Computed values

Al3RuFe2 (P4/mmm, no. 123) by hybrid DFT (HSE06) (remark: doubtful: it relaxed to a cell whose proportions differ from the given one's by over 8%) => unit cell volume 79.76 Å³, number of atoms in the cell 6
HgMgO2 (R-3m, no. 166) by MACE-MPA-0 (machine-learned potential) => unit cell volume (hexagonal axes, 12 atoms) 168.2 Å³, volume per atom 14.02 Å³
GaNbTiC (P63mc, no. 186) by r2SCAN+SOC => unit cell volume (8 atoms) 111.7 Å³
In2AlGa3Cd2 (C2/m, no. 12) by DFT (r2SCAN) => unit cell volume 334.8 Å³, number of atoms in the cell 16
AlCuPt2 (I4/mmm, no. 139) by HISS => unit cell volume (Z = 2) 109.3 Å³
Ti4Cr2Al2Sr7Si2O17 (I4/mmm, no. 139) by DFT (r2SCAN) => unit cell volume (Z = 2) 895.6 Å³, volume per atom 13.17 Å³
ZrSi2 (Cmcm) by PET-OMat-S (machine-learned potential) => unit cell volume (Z = 4) 202.1 Å³
ScZr2NbO8 (I-4) by hybrid DFT (HSE06) => unit cell volume (Z = 2) 264.2 Å³
SrBaNBr (P2/m, no. 10) by DFT (PBEsol) => unit cell volume (8 atoms) 210.0 Å³
InRhSb2 (P1, no. 1) by r2SCAN+rVV10 => unit cell volume 1948 Å³, number of atoms in the cell 80
ThP (Fm-3m) by DFT (PBEsol) => unit cell volume (Z = 4) 195.2 Å³
Li2RbSb (R-3m, no. 166) by PBEsol+D3(BJ) => unit cell volume (hexagonal axes, Z = 3) 323.0 Å³
In4Ga3O13As (R3, no. 146) by r2SCAN+rVV10 => unit cell volume (hexagonal axes, Z = 3) 841.0 Å³
NbSb3O7 (C2221, no. 20) by DFT (r2SCAN) => unit cell volume 652.1 Å³, number of formula units Z 4
RhMo3 (Pm-3n, no. 223) by DFT (LDA) => unit cell volume (Z = 2) 117.7 Å³, volume per atom 14.71 Å³
TaScBi2Ba4O12 (P2/m, no. 10) by DFT (r2SCAN) => unit cell volume 306.0 Å³, number of atoms in the cell 20